Calculated properties

## BaScSi in P4/nmm
r2SCAN results
bulk modulus: 39 GPa